DFT results

LDA run on rock-salt CdO finished: density of states within about 0.4 eV of the Fermi level = 0.309 states/eV per atom
r2SCAN run on Hf3Ni3As4 (I-43d) finished: vibrational free energy (50 K) = 32 meV/atom, vibrational free energy (100 K) = 28 meV/atom, vibrational free energy (200 K) = 10 meV/atom, vibrational free energy (298 K) = -19 meV/atom, vibrational free energy (600 K) = -150 meV/atom, vibrational free energy (1000 K) = -384 meV/atom
r2SCAN+rVV10 run on Pu3BiRb3S8 (R-3m) finished: site moments (Pu) = 4.51 μB
r2SCAN+rVV10 run on Y5Te4S (I4/mmm) finished: electrons per atom (filled shells, Y 4d) = 2.2, band centre from the Fermi level (filled shells, Y 4d) = -3.18 eV, electrons per atom (filled shells, Te 5s) = 1.6, band centre from the Fermi level (filled shells, Te 5s) = -12.59 eV, electrons per atom (filled shells, Te 5p) = 4.5, band centre from the Fermi level (filled shells, Te 5p) = -4.26 eV
revTPSS run on full-Heusler MnFe2Si finished: formation energy = -0.43 eV/atom
r2SCAN run on Sr2PdSn6 (P-3m1) finished: elastic constant (C11) = 73.8 GPa, elastic constant (C12) = 37.2 GPa, elastic constant (C13) = 34.0 GPa, elastic constant (C33) = 91.9 GPa, elastic constant (C44) = 22.1 GPa, elastic constant (C14) = -3.4 GPa
r2SCAN run on Sn2Be2As3P (C2), tin-119 Mössbauer spectra finished: isomer shift against CaSnO3 or SnO2 (Sn) = 1.76 mm/s, quadrupole splitting (Sn) = -0.13 mm/s, field gradient Vzz (Sn) = 1.37 ×10²¹ V/m², field gradient's asymmetry (Sn) = 0.90
r2SCAN run on NiLa2Si (P21/m) finished: mean surface energy of the equilibrium shape = 0.97 J/m², share of the equilibrium shape on its main form of face = 18 %, flatness of the equilibrium shape = 1.05, elongation of the equilibrium shape = 1.1, sphericity of the equilibrium shape = 0.94, formation energy of a 5 nm particle = -0.408 eV per atom